O3PdSe (P21/m, #11) | r2SCAN with spin–orbit coupling (remark: The undoped crystal's own electrons and holes change the coefficient by 10 μV/K or more up to 10¹⁸ per cm³ at 900 K, and the second set's often at heavier doping and lower temperature too. Those values hang on the gap, and on giving electrons and holes the same relaxation time. r2SCAN usually makes a gap too narrow. HSE06 gives these bands a gap of 2.80 eV) | S (undoped, τ ∝ 1/DOS, 900 K): 195 μV/K
wurtzite AsIn (P63mc, #186) | HSE06 with spin–orbit coupling | S (undoped, τ ∝ 1/DOS, 300 K): -583 μV/K | S (undoped, τ ∝ 1/DOS, 600 K): -270 μV/K | S (undoped, τ ∝ 1/DOS, 900 K): -173 μV/K
Bi2TeSe2 (R3m) | r2SCAN with spin–orbit coupling (remark: The undoped crystal's own electrons and holes change the coefficient by 10 μV/K or more up to 10¹⁸ per cm³ at 300 K, up to 10¹⁹ at 600 K and up to 10²⁰ at 900 K, and the second set's often at heavier doping and lower temperature too. Those values, of which some even have their sign reversed, hang on the gap, and on giving electrons and holes the same relaxation time. r2SCAN usually makes a gap too narrow. HSE06 gives these bands a gap of 0.05 eV) | S (undoped, τ ∝ 1/DOS, 300 K): -130 μV/K | S (undoped, τ ∝ 1/DOS, 600 K): -98 μV/K | S (undoped, τ ∝ 1/DOS, 900 K): -79 μV/K
BiITe (P3m1, #156) | r2SCAN with spin–orbit coupling (remark: The undoped crystal's own electrons and holes change the coefficient by 10 μV/K or more up to 10¹⁹ per cm³ at 600 K and up to 10¹⁹ at 900 K, and the second set's often at heavier doping and lower temperature too. Those values, of which some even have their sign reversed, hang on the gap, and on giving electrons and holes the same relaxation time. r2SCAN usually makes a gap too narrow. HSE06 gives these bands a gap of 0.44 eV) | S (undoped, τ ∝ 1/DOS, 300 K): -324 μV/K | S (undoped, τ ∝ 1/DOS, 600 K): -230 μV/K | S (undoped, τ ∝ 1/DOS, 900 K): -182 μV/K
hexagonal ZnIn2S4 (P-3m1) | r2SCAN with spin–orbit coupling (remark: The undoped crystal's own electrons and holes change the coefficient by 10 μV/K or more up to 10¹⁹ per cm³ at 600 K and up to 10²⁰ at 900 K, and the second set's often at heavier doping and lower temperature too. Those values, of which some even have their sign reversed, hang on the gap, and on giving electrons and holes the same relaxation time. r2SCAN usually makes a gap too narrow. HSE06 gives these bands a gap of 1.00 eV) | S (undoped, τ ∝ 1/DOS, 300 K): -818 μV/K | S (undoped, τ ∝ 1/DOS, 600 K): -403 μV/K | S (undoped, τ ∝ 1/DOS, 900 K): -278 μV/K
K2Pt (Fm-3m, #225) | r2SCAN with spin–orbit coupling (remark: The undoped crystal's own electrons and holes change the coefficient by 10 μV/K or more up to 10¹⁸ per cm³ at 600 K and up to 10²⁰ at 900 K, and the second set's often at heavier doping and lower temperature too. Those values, of which some even have their sign reversed, hang on the gap, and on giving electrons and holes the same relaxation time. HSE06 gives these bands a gap of 1.79 eV; The holes are so heavy that they may hop rather than move in bands, which the calculation assumes) | S (undoped, τ ∝ 1/DOS, 900 K): -599 μV/K
C5H5N2NaO4 (P-1) | r2SCAN with spin–orbit coupling | S (undoped, τ ∝ 1/DOS, 900 K): 433 μV/K
Sr3PN (Pm-3m) | r2SCAN with spin–orbit coupling (remark: The undoped crystal's own electrons and holes change the coefficient by 10 μV/K or more up to 10¹⁸ per cm³ at 900 K, and the second set's often at heavier doping and lower temperature too. Those values hang on the gap, and on giving electrons and holes the same relaxation time. r2SCAN usually makes a gap too narrow. HSE06 gives these bands a gap of 1.29 eV) | S (undoped, τ ∝ 1/DOS, 600 K): -416 μV/K | S (undoped, τ ∝ 1/DOS, 900 K): -319 μV/K
Cs2I6Te (Fm-3m, #225) | HSE06 with spin–orbit coupling | S (undoped, τ ∝ 1/DOS, 900 K): -885 μV/K
Ba3Sr3Sb2N2 (P63/mmc) | r2SCAN with spin–orbit coupling (remark: The undoped crystal's own electrons and holes change the coefficient by 10 μV/K or more up to 10¹⁸ per cm³ at 900 K, and the second set's often at heavier doping and lower temperature too. Those values hang on the gap, and on giving electrons and holes the same relaxation time. r2SCAN usually makes a gap too narrow. HSE06 gives these bands a gap of 1.25 eV) | S (undoped, τ ∝ 1/DOS, 600 K): 537 μV/K | S (undoped, τ ∝ 1/DOS, 900 K): 308 μV/K
PtSeS (P3m1) | r2SCAN with spin–orbit coupling (remark: The undoped crystal's own electrons and holes change the coefficient by 10 μV/K or more up to 10¹⁸ per cm³ at 300 K, up to 10¹⁹ at 600 K and up to 10²⁰ at 900 K, and the second set's often at heavier doping and lower temperature too. Those values, of which some even have their sign reversed, hang on the gap, and on giving electrons and holes the same relaxation time. r2SCAN usually makes a gap too narrow. HSE06 gives these bands a gap of 0.58 eV) | S (undoped, τ ∝ 1/DOS, 300 K): -215 μV/K | S (undoped, τ ∝ 1/DOS, 600 K): -41 μV/K | S (undoped, τ ∝ 1/DOS, 900 K): 14 μV/K
CdGaSSb (R3m, #160) | r2SCAN with spin–orbit coupling (remark: The undoped crystal's own electrons and holes change the coefficient by 10 μV/K or more up to 10¹⁸ per cm³ at 600 K and up to 10¹⁹ at 900 K, and the second set's often at heavier doping and lower temperature too. Those values hang on the gap, and on giving electrons and holes the same relaxation time. r2SCAN usually makes a gap too narrow. HSE06 gives these bands a gap of 0.68 eV) | S (undoped, τ ∝ 1/DOS, 300 K): -419 μV/K | S (undoped, τ ∝ 1/DOS, 600 K): -255 μV/K | S (undoped, τ ∝ 1/DOS, 900 K): -194 μV/K
GaO6RhZn3 (R3m, #160) | r2SCAN with spin–orbit coupling (remark: The undoped crystal's own electrons and holes change the coefficient by 10 μV/K or more up to 10¹⁸ per cm³ at 600 K and up to 10¹⁹ at 900 K, and the second set's often at heavier doping and lower temperature too. Those values, of which some even have their sign reversed, hang on the gap, and on giving electrons and holes the same relaxation time. r2SCAN usually makes a gap too narrow. HSE06 gives these bands a gap of 2.30 eV; The holes are so heavy that they may hop rather than move in bands, which the calculation assumes) | S (undoped, τ ∝ 1/DOS, 600 K): -680 μV/K | S (undoped, τ ∝ 1/DOS, 900 K): -454 μV/K
CHf2Tl MAX phase | r2SCAN with spin–orbit coupling (remark: The undoped crystal's own electrons and holes change the coefficient by 10 μV/K or more up to 10²¹ per cm³ at 300 K, up to 10²¹ at 600 K and up to 10²¹ at 900 K, and the second set's often at heavier doping and lower temperature too. Those values hang on the overlap, and on giving electrons and holes the same relaxation time. r2SCAN can close a real gap. HSE06 gives these bands no gap) | S (undoped, τ ∝ 1/DOS, 300 K): -6 μV/K | S (undoped, τ ∝ 1/DOS, 600 K): -9 μV/K | S (undoped, τ ∝ 1/DOS, 900 K): -9 μV/K
P2Pd (C2/c, #15) | r2SCAN with spin–orbit coupling (remark: The undoped crystal's own electrons and holes change the coefficient by 10 μV/K or more up to 10¹⁸ per cm³ at 600 K and up to 10¹⁹ at 900 K, and the second set's often at heavier doping and lower temperature too. Those values, of which some even have their sign reversed, hang on the gap, and on giving electrons and holes the same relaxation time. r2SCAN usually makes a gap too narrow. HSE06 gives these bands a gap of 0.99 eV) | S (undoped, τ ∝ 1/DOS, 300 K): -895 μV/K | S (undoped, τ ∝ 1/DOS, 600 K): -435 μV/K | S (undoped, τ ∝ 1/DOS, 900 K): -271 μV/K
AgPbPr (P63mc, #186) | r2SCAN with spin–orbit coupling (remark: The undoped crystal's own electrons and holes change the coefficient by 10 μV/K or more up to 10²⁰ per cm³ at 300 K, up to 10²⁰ at 600 K and up to 10²⁰ at 900 K, and the second set's often at heavier doping and lower temperature too. Those values, of which some even have their sign reversed, hang on the overlap, and on giving electrons and holes the same relaxation time. r2SCAN can close a real gap. In the DFT code and without spin-orbit coupling, HSE06 gives these bands no gap) | S (undoped, τ ∝ 1/DOS, 300 K): 45 μV/K | S (undoped, τ ∝ 1/DOS, 600 K): 58 μV/K | S (undoped, τ ∝ 1/DOS, 900 K): 42 μV/K
TlCu3Se2 (C2/m) | HSE06 with spin–orbit coupling | S (undoped, τ ∝ 1/DOS, 300 K): -633 μV/K | S (undoped, τ ∝ 1/DOS, 600 K): -342 μV/K | S (undoped, τ ∝ 1/DOS, 900 K): -240 μV/K
rock-salt YBi (Fm-3m) | r2SCAN with spin–orbit coupling (remark: The undoped crystal's own electrons and holes change the coefficient by 10 μV/K or more up to 10²¹ per cm³ at 300 K, up to 10²¹ at 600 K and up to 10²¹ at 900 K, and the second set's often at heavier doping and lower temperature too. Those values, of which some even have their sign reversed, hang on the overlap, and on giving electrons and holes the same relaxation time. r2SCAN can close a real gap. HSE06 gives these bands no gap) | S (undoped, τ ∝ 1/DOS, 300 K): 0 μV/K | S (undoped, τ ∝ 1/DOS, 600 K): 1 μV/K | S (undoped, τ ∝ 1/DOS, 900 K): 1 μV/K
BLa3N2O3 (Pnma, #62) | r2SCAN with spin–orbit coupling | S (undoped, τ ∝ 1/DOS, 900 K): -852 μV/K
IrO4Ta (I41md, #109) | r2SCAN with spin–orbit coupling (remark: The undoped crystal's own electrons and holes change the coefficient by 10 μV/K or more up to 10¹⁸ per cm³ at 900 K, and the second set's often at heavier doping and lower temperature too. Those values hang on the gap, and on giving electrons and holes the same relaxation time. r2SCAN usually makes a gap too narrow. HSE06 gives these bands a gap of 2.34 eV) | S (undoped, τ ∝ 1/DOS, 900 K): -56 μV/K
As2Te5 (C2/m, #12) | HSE06 with spin–orbit coupling | S (undoped, τ ∝ 1/DOS, 300 K): 14 μV/K | S (undoped, τ ∝ 1/DOS, 600 K): -2 μV/K | S (undoped, τ ∝ 1/DOS, 900 K): -19 μV/K
C5H4Cl2Cu3N3 (P21/m, #11) | r2SCAN with spin–orbit coupling (remark: The undoped crystal's own electrons and holes change the coefficient by 10 μV/K or more up to 10¹⁸ per cm³ at 600 K and up to 10²⁰ at 900 K, and the second set's often at heavier doping and lower temperature too. Those values, of which some even have their sign reversed, hang on the gap, and on giving electrons and holes the same relaxation time. r2SCAN usually makes a gap too narrow. HSE06 gives these bands a gap of 2.11 eV; The holes are so heavy that they may hop rather than move in bands, which the calculation assumes) | S (undoped, τ ∝ 1/DOS, 600 K): -775 μV/K | S (undoped, τ ∝ 1/DOS, 900 K): -551 μV/K
Ag2BaS2Se2Si (C2, #5) | HSE06 with spin–orbit coupling | S (undoped, τ ∝ 1/DOS, 900 K): -438 μV/K
Ag2Ba3Te4 (C2/m, #12) | HSE06 with spin–orbit coupling | S (undoped, τ ∝ 1/DOS, 900 K): -350 μV/K